rSCAN run on TiW (P4/nmm) finished: unit cell volume (4 atoms) = 65.37 Å³, volume per atom = 16.34 Å³